DFT results

Calculations on amorphous Al50Si50 oxynitride with 10% N with r2SCAN+rVV10 (remark: a learned potential made the glass) yield a dielectric constant (electronic part) of 2.65 and a total static dielectric constant of 6.23.